Simulation summary

melt-quenched amorphous O$_{0.5714}$In$_{0.1429}$Ga$_{0.1429}$Zn$_{0.1429}$, Pt in an interstitial position, mean value for the sites sampled; hybrid DFT (HSE06) (remark: this method missed its lab check; a learned potential made the glass; often inside a band); E$_{t}$ − E$_{V}$, vertical transition +2 → +3 -0.33 eV; +2 → +3 charge transition level below the conduction band bottom, atoms fixed in the relaxed structure of charge state +2 3.02 eV
melt-quenched amorphous O$_{0.6364}$La$_{0.1818}$Hf$_{0.1818}$, Ag in an interstitial position, mean value for the sites sampled; hybrid DFT (HSE06) (remark: this method missed its lab check; a learned potential made the glass; only 1 of 6 sites gave a value); E$_{t}$ − E$_{V}$, vertical transition +1 → 0 4.95 eV; +1 → 0 charge transition level below the conduction band bottom, atoms fixed in the relaxed structure of charge state +1 0.30 eV
amorphous LaAlO3, interstitial Cu, mean over sites; hybrid DFT (HSE06) (remark: this method missed its lab check; a learned potential made the glass); E$_{t}$ − E$_{V}$, vertical transition +3 → +2 1.74 eV; +3 → +2 charge transition level below the conduction band bottom, atoms fixed in the relaxed structure of charge state +3 3.53 eV; E$_{t}$ − E$_{V}$, vertical transition +2 → +1 3.49 eV; +2 → +1 charge transition level below the conduction band bottom, atoms fixed in the relaxed structure of charge state +2 1.78 eV; E$_{t}$ − E$_{V}$, vertical transition +1 → +2 0.08 eV; +1 → +2 charge transition level below the conduction band bottom, atoms fixed in the relaxed structure of charge state +1 5.20 eV
melt-quenched amorphous O$_{0.5714}$Al$_{0.2857}$Mg$_{0.1429}$, N on the O site, mean value for the sites sampled; hybrid DFT (HSE06) (remark: this method missed its lab check; a learned potential made the glass; only 1 of 6 sites gave a value); E$_{t}$ − E$_{V}$, vertical transition 0 → +1 -0.16 eV; 0 → +1 charge transition level below the conduction band bottom, atoms fixed in the relaxed structure of charge state 0 5.30 eV
melt-quenched amorphous Al$_{0.4286}$O$_{0.4286}$N$_{0.1429}$, holes trapped by the film itself, mean value for the sites sampled; hybrid DFT (HSE06) (remark: this method missed its lab check in oxides; a learned potential made the glass); E$_{t}$ − E$_{V}$, vertical transition +1 → 0 2.72 eV; +1 → 0 charge transition level below the conduction band bottom, atoms fixed in the relaxed structure of charge state +1 1.85 eV
melt-quenched amorphous O$_{0.6}$Sc$_{0.4}$, O monovacancy, mean value for the sites sampled; hybrid DFT (HSE06) (remark: this method missed its lab check; a learned potential made the glass); E$_{t}$ − E$_{V}$, vertical transition 0 → +1 3.39 eV; 0 → +1 charge transition level below the conduction band bottom, atoms fixed in the relaxed structure of charge state 0 2.09 eV; E$_{t}$ − E$_{V}$, vertical transition -1 → 0 4.23 eV; -1 → 0 charge transition level below the conduction band bottom, atoms fixed in the relaxed structure of charge state -1 1.29 eV; E$_{t}$ − E$_{V}$, vertical transition -2 → -1 4.45 eV; -2 → -1 charge transition level below the conduction band bottom, atoms fixed in the relaxed structure of charge state -2 1.03 eV
melt-quenched amorphous O$_{0.6}$In$_{0.4}$, interstitial O, mean value for the sites sampled; hybrid DFT (HSE06) (remark: this method missed its lab check; a learned potential made the glass; only 3 of 6 sites gave a value); E$_{t}$ − E$_{V}$, vertical transition -1 → 0 0.00 eV; -1 → 0 charge transition level below the conduction band bottom, atoms fixed in the relaxed structure of charge state -1 2.16 eV
melt-quenched amorphous O$_{0.6667}$Hf$_{0.3333}$, Sn on the Hf site, mean value for the sites sampled; hybrid DFT (HSE06) (remark: this method missed its lab check; a learned potential made the glass; only 3 of 6 sites gave a value); E$_{t}$ − E$_{V}$, vertical transition +1 → 0 2.63 eV; +1 → 0 charge transition level below the conduction band bottom, atoms fixed in the relaxed structure of charge state +1 3.01 eV
melt-quenched amorphous O$_{0.6}$Ga$_{0.4}$, O monovacancy, mean value for the sites sampled; hybrid DFT (HSE06) (remark: this method missed its lab check; a learned potential made the glass); E$_{t}$ − E$_{V}$, vertical transition -1 → 0 2.69 eV; -1 → 0 charge transition level below the conduction band bottom, atoms fixed in the relaxed structure of charge state -1 1.07 eV; E$_{t}$ − E$_{V}$, vertical transition -2 → -1 2.79 eV; -2 → -1 charge transition level below the conduction band bottom, atoms fixed in the relaxed structure of charge state -2 0.98 eV
amorphous La2Si2O7, P on La's site, mean over sites; hybrid DFT (HSE06) (remark: this method missed its lab check; a learned potential made the glass); E$_{t}$ − E$_{V}$, vertical transition +1 → 0 4.45 eV; +1 → 0 charge transition level below the conduction band bottom, atoms fixed in the relaxed structure of charge state +1 1.38 eV; E$_{t}$ − E$_{V}$, vertical transition 0 → +1 0.28 eV; 0 → +1 charge transition level below the conduction band bottom, atoms fixed in the relaxed structure of charge state 0 5.57 eV; E$_{t}$ − E$_{V}$, vertical transition -1 → 0 2.04 eV; -1 → 0 charge transition level below the conduction band bottom, atoms fixed in the relaxed structure of charge state -1 3.79 eV
melt-quenched amorphous O$_{0.6}$Al$_{0.4}$, C on the O site, mean value for the sites sampled; hybrid DFT (HSE06) (remark: this method missed its lab check; a learned potential made the glass); E$_{t}$ − E$_{V}$, vertical transition -2 → -1 2.80 eV; -2 → -1 charge transition level below the conduction band bottom, atoms fixed in the relaxed structure of charge state -2 2.66 eV
melt-quenched amorphous O$_{0.6667}$Si$_{0.3333}$, Br in an interstitial position, mean value for the sites sampled; hybrid DFT (HSE06) (remark: this method missed its lab check; a learned potential made the glass; HSE06 spreads holes too much in silica; often inside a band); E$_{t}$ − E$_{V}$, vertical transition 0 → +1 -0.11 eV; 0 → +1 charge transition level below the conduction band bottom, atoms fixed in the relaxed structure of charge state 0 7.59 eV
melt-quenched amorphous O$_{0.625}$Al$_{0.25}$Si$_{0.125}$, In on the Al site, mean value for the sites sampled; hybrid DFT (HSE06) (remark: this method missed its lab check; a learned potential made the glass; HSE06 spreads holes too much in silica); E$_{t}$ − E$_{V}$, vertical transition -1 → 0 2.47 eV; -1 → 0 charge transition level below the conduction band bottom, atoms fixed in the relaxed structure of charge state -1 3.27 eV; E$_{t}$ − E$_{V}$, vertical transition -2 → -1 2.36 eV; -2 → -1 charge transition level below the conduction band bottom, atoms fixed in the relaxed structure of charge state -2 3.38 eV
melt-quenched amorphous O$_{0.6667}$Sn$_{0.3333}$, As on the Sn site, mean value for the sites sampled; hybrid DFT (HSE06) (remark: this method missed its lab check; a learned potential made the glass; only 1 of 6 sites gave a value); E$_{t}$ − E$_{V}$, vertical transition 0 → -1 2.88 eV; 0 → -1 charge transition level below the conduction band bottom, atoms fixed in the relaxed structure of charge state 0 -0.58 eV
melt-quenched amorphous Al$_{0.5}$N$_{0.5}$, Zn on the Al site, mean value for the sites sampled; hybrid DFT (HSE06) (remark: this method missed its lab check in oxides; a learned potential made the glass; only 3 of 6 sites gave a value); E$_{t}$ − E$_{V}$, vertical transition 0 → -1 1.64 eV; 0 → -1 charge transition level below the conduction band bottom, atoms fixed in the relaxed structure of charge state 0 1.80 eV
melt-quenched amorphous O$_{0.4545}$Hf$_{0.1818}$Si$_{0.1818}$N$_{0.1818}$, Pt on the Si site, mean value for the sites sampled; hybrid DFT (HSE06) (remark: this method missed its lab check in oxides; a learned potential made the glass); E$_{t}$ − E$_{V}$, vertical transition -1 → -2 3.16 eV; -1 → -2 charge transition level below the conduction band bottom, atoms fixed in the relaxed structure of charge state -1 1.23 eV; E$_{t}$ − E$_{V}$, vertical transition -2 → -1 1.22 eV; -2 → -1 charge transition level below the conduction band bottom, atoms fixed in the relaxed structure of charge state -2 3.17 eV; E$_{t}$ − E$_{V}$, vertical transition -3 → -2 1.64 eV; -3 → -2 charge transition level below the conduction band bottom, atoms fixed in the relaxed structure of charge state -3 2.75 eV